Calculated properties

| Compound | Space group | Case | Method | Longest distance from O to its first shell of neighbours [Å] | Strain normal to the (100) plane [%] |
|---|---|---|---|---|---|
| α-Bi2SeO5 | Aem2 | +0.8% biaxial strain in the (100) plane | r2SCAN+D3(BJ) | 2.448 | -0.698 |